First-principles data

When Bi(SH)S [Pnma] is calculated with r2SCAN+rVV10, the dNN(H–S) is 1.35 Å and the dNN(Bi–S) is 2.62 Å. We ran DFT-r2SCAN on V2Ni4Pt3 [C2/m] and found that its shortest Ni–Ni distance is 2.53 Å, its dNN(Ni–Pt) is 2.53 Å and its dNN(V–Pt) is 2.54 Å. We ran r2SCAN+rVV10 on ZnAl2TeSe3 [P1] and found that its dNN(Al–Se) is 2.40 Å, its dNN(Zn–Se) is 2.47 Å and its dNN(Al–Te) is 2.60 Å. When Cu2ZnAlSe4 [I-42m] is calculated with DFT-r2SCAN, the dNN(Al–Se) is 2.40 Å, the dNN(Cu–Se) is 2.40 Å and the dNN(Zn–Se) is 2.45 Å. We ran r2SCAN+rVV10 on Sr2ZnAs [Amm2] and found that its dNN(Zn–As) is 2.76 Å, its dNN(Sr–As) is 3.23 Å and its dNN(Sr–Zn) is 3.24 Å. When Cr4O2SeS [Pm] is calculated with DFT-r2SCAN, the dNN(Cr–O) is 1.98 Å, the dNN(Cr–S) is 2.44 Å and the dNN(Cr–Se) is 2.52 Å. We ran DFT-r2SCAN on Sc2MgAg3 [P4/mmm] and found that its dNN(Mg–Ag) is 2.90 Å and its dNN(Sc–Ag) is 2.94 Å. We ran DFT-r2SCAN on MnPd5Sn [P4/mmm] and found that its dNN(Pd–Sn) is 2.67 Å, its dNN(Mn–Pd) is 2.76 Å and its shortest Pd–Pd distance is 2.76 Å. When Ba5SnCl5 [C2/m] is calculated with r2SCAN+rVV10, the dNN(Ba–Cl) is 3.18 Å and the dNN(Ba–Sn) is 3.26 Å. When K3Sc3TcO8 [R-3m] is calculated with DFT-r2SCAN, the dNN(Tc–O) is 2.05 Å, the dNN(Sc–O) is 2.12 Å and the dNN(K–O) is 2.71 Å. When Ca3Ag2Al9 [Immm] is calculated with DFT-r2SCAN, the shortest Al–Al distance is 2.65 Å, the dNN(Ag–Al) is 2.68 Å and the dNN(Ca–Al) is 3.16 Å. When RhTi2Se6 [C2/m] is calculated with r2SCAN+rVV10, the dNN(Ti–Se) is 2.45 Å and the dNN(Rh–Se) is 2.51 Å. When NaBaVO4 [Cmcm] is calculated with DFT-r2SCAN, the dNN(V–O) is 1.70 Å, the dNN(Na–O) is 2.40 Å and the dNN(Ba–O) is 2.64 Å. When RbPmTe2 [R-3m] is calculated with r2SCAN+rVV10, the dNN(Pm–Te) is 3.17 Å and the dNN(Rb–Te) is 3.62 Å. When Ca2RuAl3 [R-3m] is calculated with DFT-r2SCAN, the dNN(Ru–Al) is 2.72 Å and the dNN(Ca–Al) is 3.15 Å. When CuAu-ordered CuAlS2 is calculated with DFT-r2SCAN, the dNN(Al–S) is 2.27 Å and the dNN(Cu–S) is 2.29 Å.